Simulation summary

crystal; symmetry; functional; remark; result
HgSnBi2; Pmmn; r²SCAN; -; unit-cell volume (8 atoms) 238.7 Å³
Cd2SeTe; R3m; PET-MAD-S 1.6 (machine-learned potential); -; "unit-cell volume (hexagonal axes) 384.3 Å³; number of formula units Z 3"
Pb6CdS7; I4/mmm; PET-OMAD-S (machine-learned potential); -; unit-cell volume (Z = 2) 700.6 Å³
sinoite (Si2N2O); -; PBEsol; -; "unit-cell volume 240.0 Å³; number of formula units Z 4"
monoclinic LiMg6Zn2ScO10; C2/m, no. 12; r²SCAN; -; "unit-cell volume 380.4 Å³; number of formula units Z 2"
tetragonal HgFeC4N4S4; I-4, no. 82; PBEsol; -; "unit-cell volume 570.7 Å³; number of atoms in the cell 28"
triclinic Cu2ZnGeS2Se2; P1, no. 1; PET-OMat-S (machine-learned potential); -; "unit-cell volume 165.7 Å³; number of atoms in the cell 8"
orthorhombic SrAg2SiSe4; I222, no. 23; r²SCAN+rVV10; -; "unit-cell volume 393.1 Å³; number of formula units Z 2"
monoclinic ordered Hf0.25Ti0.75Si0.75Ge0.25; Pm, no. 6; PET-OMAD-S (machine-learned potential); -; unit-cell volume (8 atoms) 123.1 Å³
monoclinic ordered Sn0.25Si0.75O2; C2, no. 5; r²SCAN; -; "unit-cell volume 363.6 Å³; number of atoms in the cell 24"
orthorhombic Lu3Al7; Cmmm, no. 65; MACE-MPA-0 (machine-learned potential); -; unit-cell volume (20 atoms) 392.4 Å³
D019 MoCo3; -; r²SCAN; doubtful; unit-cell volume (8 atoms) 90.82 Å³
trigonal BaCa2Bi2; P-3m1, no. 164; PBEsol; -; "unit-cell volume (5 atoms) 197.5 Å³; volume per atom 39.49 Å³"
orthorhombic Sr2PbO4; Pbam, no. 55; MACE-MPA-0 (machine-learned potential); -; unit-cell volume (14 atoms) 225.7 Å³
hexagonal Zr4SnPN2; P-6m2, no. 187; HSE06; -; unit-cell volume (8 atoms) 128.6 Å³
monoclinic Ba2AlS4; P21/m, no. 11; r²SCAN+rVV10; -; "unit-cell volume 370.0 Å³; number of formula units Z 2"